Computed values

Within r2SCAN+rVV10, amorphous Sb27S73 (remark: a learned potential made the glass; this method failed its lab check; its conductivities tend to be low) is found to have an Allen–Feldman thermal conductivity κAF at T = 100 K of 0.146 W/m·K, an Allen–Feldman thermal conductivity κAF at T = 150 K of 0.160 W/m·K, an Allen–Feldman thermal conductivity κAF at T = 200 K of 0.167 W/m·K, an Allen–Feldman thermal conductivity κAF at T = 250 K of 0.170 W/m·K, an Allen–Feldman thermal conductivity κAF at T = 400 K of 0.175 W/m·K and an Allen–Feldman thermal conductivity κAF at T = 500 K of 0.176 W/m·K.
a-Si40Te60 was studied in r2SCAN+rVV10 (remark: a learned potential made the glass; this method failed its lab check; its conductivities tend to be low), where its Allen–Feldman thermal conductivity κAF at T = 600 K equals 0.131 W/m·K.
Within r2SCAN+rVV10, amorphous 83SnO2·11.7In2O3·5.3Ga2O3 (remark: a learned potential made the glass; this method failed its lab check; its conductivities tend to be low) is found to have an Allen–Feldman thermal conductivity κAF at T = 100 K of 0.440 W/m·K, an Allen–Feldman thermal conductivity κAF at T = 150 K of 0.590 W/m·K, an Allen–Feldman thermal conductivity κAF at T = 200 K of 0.695 W/m·K, an Allen–Feldman thermal conductivity κAF at T = 250 K of 0.769 W/m·K, an Allen–Feldman thermal conductivity κAF at T = 400 K of 0.886 W/m·K and an Allen–Feldman thermal conductivity κAF at T = 500 K of 0.921 W/m·K.
Within r2SCAN+rVV10, amorphous 49Al2O3·30P2O5·21B2O3 (remark: a learned potential made the glass; this method failed its lab check; its conductivities tend to be low) is found to have an Allen–Feldman thermal conductivity κAF at T = 100 K of 0.405 W/m·K, an Allen–Feldman thermal conductivity κAF at T = 150 K of 0.563 W/m·K, an Allen–Feldman thermal conductivity κAF at T = 200 K of 0.678 W/m·K, an Allen–Feldman thermal conductivity κAF at T = 250 K of 0.762 W/m·K, an Allen–Feldman thermal conductivity κAF at T = 400 K of 0.912 W/m·K and an Allen–Feldman thermal conductivity κAF at T = 500 K of 0.966 W/m·K.
Within r2SCAN+rVV10, amorphous Al66La22Y12 oxide (remark: a learned potential made the glass; this method failed its lab check; its conductivities tend to be low) is found to have an Allen–Feldman thermal conductivity κAF at T = 600 K of 1.08 W/m·K.
a-Si31C35H34 (2.326 g/cm3) was studied in r2SCAN+rVV10 (remark: a learned potential made the glass; this method failed its lab check; its conductivities tend to be low), where its Allen–Feldman thermal conductivity κAF at T = 100 K equals 0.381 W/m·K, its Allen–Feldman thermal conductivity κAF at T = 150 K equals 0.592 W/m·K, its Allen–Feldman thermal conductivity κAF at T = 200 K equals 0.748 W/m·K, its Allen–Feldman thermal conductivity κAF at T = 250 K equals 0.864 W/m·K, its Allen–Feldman thermal conductivity κAF at T = 400 K equals 1.07 W/m·K and its Allen–Feldman thermal conductivity κAF at T = 500 K equals 1.14 W/m·K.
Within r2SCAN+rVV10, a-Mg0.5Si0.5O0.75N0.5 (remark: a learned potential made the glass; this method failed its lab check; its conductivities tend to be low) is found to have an Allen–Feldman thermal conductivity κAF at T = 100 K of 0.533 W/m·K, an Allen–Feldman thermal conductivity κAF at T = 150 K of 0.805 W/m·K, an Allen–Feldman thermal conductivity κAF at T = 200 K of 0.996 W/m·K, an Allen–Feldman thermal conductivity κAF at T = 250 K of 1.13 W/m·K, an Allen–Feldman thermal conductivity κAF at T = 400 K of 1.35 W/m·K and an Allen–Feldman thermal conductivity κAF at T = 500 K of 1.43 W/m·K.
amorphous 95SiO2·5BaO was studied in r2SCAN+rVV10 (remark: a learned potential made the glass; this method failed its lab check; its conductivities tend to be low), where its Allen–Feldman thermal conductivity κAF at T = 100 K equals 0.449 W/m·K, its Allen–Feldman thermal conductivity κAF at T = 150 K equals 0.627 W/m·K, its Allen–Feldman thermal conductivity κAF at T = 200 K equals 0.752 W/m·K, its Allen–Feldman thermal conductivity κAF at T = 250 K equals 0.843 W/m·K, its Allen–Feldman thermal conductivity κAF at T = 400 K equals 1.01 W/m·K and its Allen–Feldman thermal conductivity κAF at T = 500 K equals 1.07 W/m·K.